Formula, Symmetry, Functional, Surface energy [J/m²], WF [eV]
delafossite CrPdO2, -, "r2SCAN, for its lowest face", 1.31, 4.70
La4Se2I3, P-3m1, "r2SCAN+rVV10, for its lowest face", 0.11, 3.83